Computed values

r2SCAN meta-GGA predicts that ScPd₄Ga₂Al in R-3m has a nearest neighbours (Pd–Al) of 2.52 Å, a nearest neighbours (Pd–Ga) of 2.62 Å and a nearest neighbours (Sc–Pd) of 2.77 Å. r²SCAN+U+rVV10 predicts that NaV₂Cl₈ in C2/m has a nearest neighbours (V–Cl) of 2.16 Å and a nearest neighbours (Na–Cl) of 2.76 Å. r2SCAN meta-GGA predicts that Ba₃SrSn₄O₁₂ in Pmmm has a nearest neighbours (Sn–O) of 2.05 Å, a nearest neighbours (Sr–O) of 2.85 Å and a nearest neighbours (Ba–O) of 2.89 Å. r²SCAN+rVV10 gives La₂HBr₃ in C2/m a nearest neighbours (La–H) of 2.42 Å and a nearest neighbours (La–Br) of 3.02 Å. r2SCAN meta-GGA gives CuAsO₄ in I-4 a nearest neighbours (As–O) of 1.70 Å and a nearest neighbours (Cu–O) of 1.83 Å. r²SCAN+rVV10 gives Ba2ScInSe5 in Cmc21 a nearest neighbours (In–Se) of 2.52 Å, a nearest neighbours (Sc–Se) of 2.59 Å and a nearest neighbours (Ba–Se) of 3.24 Å. r2SCAN meta-GGA gives Ca4NF5 in Immm a nearest neighbours (Ca–F) of 2.29 Å and a nearest neighbours (Ca–N) of 2.38 Å. r²SCAN+rVV10 predicts that Cs₄CeY₃S₈ in R-3m has a nearest neighbours (Y–S) of 2.77 Å, a nearest neighbours (Ce–S) of 2.85 Å and a nearest neighbours (Cs–S) of 3.43 Å. r2SCAN meta-GGA gives CrCoRuSi in F-43m a nearest neighbours (Co–Si) of 2.49 Å and a nearest neighbours (Cr–Ru) of 2.49 Å. r²SCAN+rVV10 predicts that C₁₈H₁₀F₆ in P-1 has a nearest neighbours (C–H) of 1.08 Å, a nearest neighbours (C–F) of 1.34 Å and a nearest neighbours (C–C) of 1.36 Å. r2SCAN meta-GGA gives NaY(BH₄)₄ (sodium yttrium borohydride) in C222₁ a nearest neighbours (B–H) of 1.20 Å, a nearest neighbours (Y–H) of 2.28 Å and a nearest neighbours (Na–H) of 2.29 Å. r2SCAN meta-GGA predicts that Cm₂ReO₅ in I4/m has a nearest neighbours (Re–O) of 1.92 Å and a nearest neighbours (Cm–O) of 2.35 Å.